Computed values

When SrPaN2 [P63/mmc] is calculated with PBEsol, the net magnetic moment is 0.00 μB per formula unit.
When Mo3Fe2N6 [P63/mcm, hexagonal] is calculated with r2SCAN, the total magnetic moment is 0.00 μB per formula unit.